Calculated properties

TlSe-type thallium indium telluride by r2SCAN meta-GGA => conventional cell volume (Z = 4) 545.4 Å³, volume per atom 34.09 Å³